Mn5B3 in I4/mcm, tetragonal by r²SCAN → log-log slope of magnetic moment versus volume 2.09, K 193 GPa
Ti3Pd2In3 in P-62m, hexagonal by r²SCAN → log-log slope of magnetic moment versus volume 1.81, K 119 GPa
TiPd5P in P4/mmm by r²SCAN → log-log slope of magnetic moment versus volume 2.83, K 186 GPa
FeRh2Ir2 in Immm, orthorhombic by r²SCAN → log-log slope of magnetic moment versus volume 1.11, K 282 GPa
TiCu4Zn8 in I4/mmm by r²SCAN → log-log slope of magnetic moment versus volume 3.78
LaScSi in I4/mmm, tetragonal by r²SCAN → log-log slope of magnetic moment versus volume 0.21, K 64.9 GPa
Zr9V4S in Cmcm, orthorhombic by r²SCAN → log-log slope of magnetic moment versus volume 8.80, K 96.6 GPa
rhombohedral Y2Fe17 in R-3m, rhombohedral by r²SCAN → log-log slope of magnetic moment versus volume 0.54, K 140 GPa
TlCrTe2 in P-3m1, trigonal by r²SCAN+rVV10 → log-log slope of magnetic moment versus volume 0.47, K 43.6 GPa
InMo4S8 in F-43m, cubic by r²SCAN → log-log slope of magnetic moment versus volume 0.49, K 91.8 GPa
ScMnB4 in Pbam, orthorhombic by r²SCAN → log-log slope of magnetic moment versus volume 2.20, K 216 GPa
Sr4RhGe in C2/c by r²SCAN → log-log slope of magnetic moment versus volume -0.65, K 25.5 GPa
Y5GaAl2 in I4/mcm, tetragonal by r²SCAN → log-log slope of magnetic moment versus volume 1.73, K 55.2 GPa
CoNi2Pt6 in Fmmm, orthorhombic by r²SCAN → log-log slope of magnetic moment versus volume 0.35, K 242 GPa
LaMnB4 in Pbam, orthorhombic by r²SCAN → log-log slope of magnetic moment versus volume 1.68, K 155 GPa
Y2Fe2In in Cmmm by r²SCAN → log-log slope of magnetic moment versus volume 0.66, K 68.1 GPa